rock-salt InN (space group Fm-3m) | LDA | unit-cell volume (8 atoms): 99.19 Å³
SrRuP (space group P4/nmm) | optB88-vdW | cell volume: 145.5 Å³ | number of formula units Z: 2
Cd2SeTe (space group P-4m2, No. 115) | GGA-PBEsol | cell volume V (4 atoms): 123.6 Å³
Ba2Sr3(BO3)3Cl (space group C2221) | r²SCAN | unit-cell volume (72 atoms): 1133 Å³
rock-salt ZrC (space group Fm-3m, No. 225) | GGA-PBE | conventional cell volume (8 atoms): 104.5 Å³ | volume per atom: 13.06 Å³
ReMo2WB8 (space group Pm) | PET-MAD-S 1.6 (machine-learned potential) | cell volume (12 atoms): 108.6 Å³
Sn2CdPbSe4 (space group C2/m, No. 12) | GGA-PBEsol | volume of the conventional unit cell: 414.7 Å³ | number of atoms in the cell: 16 | volume per atom: 25.92 Å³
cubic perovskite CsCaBr3 (space group Pm-3m) | r²SCAN | conventional cell volume: 186.6 Å³ | number of formula units Z: 1 | volume per atom: 37.31 Å³
MnNiLiO4 (space group Imma, No. 74) | r²SCAN+U | conventional cell volume (Z = 4): 268.0 Å³ | volume per atom: 9.570 Å³
VZrSb (space group I4/mmm, No. 139) | r²SCAN | conventional cell volume (Z = 4): 238.2 Å³
In2BiSb3Te9 (space group Cm, No. 8) | HSE06+D3 | conventional cell volume (30 atoms): 965.7 Å³
Ta5C3 (space group C2/m, No. 12) | r²SCAN | unit cell volume: 1684 Å³ | number of formula units Z: 16
CuRuAl12 (space group R-3) | MACE-MPA-0 (machine-learned potential) | volume of the unit cell (hexagonal axes, 42 atoms): 647.7 Å³ | volume per atom: 15.42 Å³
L12 Ni3Fe (space group Pm-3m) | EAM (force field) | cell volume: 41.47 Å³ | number of atoms in the cell: 4 | volume per atom: 10.37 Å³
PuCeNa2Se4 (space group P2/m, No. 10) | r²SCAN+rVV10 | cell volume: 215.1 Å³ | number of formula units Z: 1
WTa2 (space group Fmmm) | EAM (force field) | volume of the unit cell (Z = 4): 205.9 Å³ | volume per atom: 17.16 Å³
NaKAsH (space group P3m1, No. 156) | r²SCAN | conventional cell volume: 98.75 Å³ | number of atoms in the cell: 4
K3CsS6 (space group Cm, No. 8) | PET-OMAD-S+D3(BJ) (machine-learned potential) | volume of the conventional unit cell: 512.7 Å³ | number of formula units Z: 2
Hf2GeSiTe2 (space group P-4m2, No. 115) | r²SCAN | unit cell volume: 140.4 Å³ | number of atoms in the cell: 6
Hg6Te5Se (space group Pm) | PET-OMat-S+D3(BJ) (machine-learned potential) | volume of the conventional unit cell: 410.8 Å³ | number of atoms in the cell: 12 | volume per atom: 34.24 Å³
Ba2SrAl2As4 (space group C2/m) | r²SCAN | cell volume V (18 atoms): 511.2 Å³
tetragonal ZrO2 | MACE-MPA-0 (machine-learned potential) | cell volume: 70.57 Å³ | number of atoms in the cell: 6
Zn3PtSc3Si2 (space group P-62m, No. 189) | PET-MAD-S 1.6 (machine-learned potential) | cell volume V (Z = 1): 151.2 Å³
AuPt5 (space group P4/mmm, No. 123) | EAM (force field) | unit-cell volume (Z = 1): 96.22 Å³